Calculated properties

WSiC2 [P6_3mc]
functional: revPBE
electronic density of states near the Fermi level (within about 0.2 eV): 0.351 states/eV per atom

La2Ru3Ga intermetallic [R-3m]
functional: GGA-PBEsol
magnetic moment per atom: 0.00 μB per atom

Ti2MoIrSi4 [Pm], neutral Si vacancy (next to 2 Ir, 1 Mo, 2 Si and 4 Ti), 32-atom cell
functional: GGA-PBE
remark: doubtful: the average over energy may be far from the value at the Fermi level itself, and can even change the other way
electronic density of states near the Fermi level (within about 0.4 eV): 0.641 states/eV per atom

NbSi2N4 [R3m]
functional: r²SCAN
calculated minimum direct band gap: 0.63 eV

CaSiH [Cmcm]
functional: r²SCAN+rVV10
crystal density: 2.30 g/cm3
energy relative to competing phases: 70 meV per atom
cohesive energy E_c: 3.62 eV/atom
N(E_F): 0.22 per eV per atom

Zn2STe [P3m1], +1% equibiaxial strain in (0001)
functional: HSE06@PBE
calculated VBM–CBM gap: 1.09 eV
experimental value: unstrained ZnS0.5Te0.5 (alloy): band gap 2.36 eV

cobalt nitride Co8N [Fm-3m]
functional: r²SCAN
crystal density: 8.75 g/cm3
energy relative to competing phases: 86 meV per atom
cohesive energy E_c: 4.65 eV/atom
N(E_F): 0.77 per eV per atom

B1 strontium telluride, +1.2% equibiaxial strain in (110)
functional: GGA-PBEsol
atomic volume: 36.6 Å^3/atom

U3Yb2O2N3 [I4/mmm]
functional: r²SCAN
crystal density: 13.11 g/cm3
energy relative to competing phases: 30 meV per atom
cohesive energy E_c: 6.20 eV/atom
N(E_F): 0.66 per eV per atom

Rb2GeF6 [P63mc]
functional: r²SCAN
formation energy from the elements: -3.00 eV/atom

Ga2SeS [P6_3mc], two-dimensional (2D) nanosheet, N = 2 layers
functional: r²SCAN+D3(BJ)
calculated VBM–CBM gap: 2.10 eV

as-grown Ge:Ga (Ga concentration 10^19.45 cm⁻³, growth at 425 °C)
functional: r²SCAN
log10 p (cm^-3): 19.45
acceptor ionization energy E_A: 0.00847 eV
supersaturation expressed as a chemical potential difference: -0.531 eV

monazite-type bismuth(III) arsenate
functional: B3LYP
calculated VBM–CBM gap: 5.10 eV

ZnMn2F6 [P42/mnm]
functional: r²SCAN
crystal density: 4.26 g/cm3
energy relative to competing phases: 4 meV per atom
cohesive energy E_c: 4.26 eV/atom

cesium mercury fluoride Cs3Hg2F7 [I4/mmm]
functional: r²SCAN+rVV10
formation energy from the elements: -2.37 eV/atom

CuSn2P2 [R-3m]
functional: rev-vdW-DF2
crystal density: 5.97 g/cm3
N(E_F): 0.402 per eV per atom